Computed values

BEEF-vdW predicts that Ta2PtPd (space group Amm2) has a cell volume V (8 atoms) of 135.0 Å³. r2SCAN+rVV10 gives Ba1 S2 Zn1 (space group Pnma, No. 62) a unit-cell volume of 390.9 Å³ and a number of formula units Z of 4.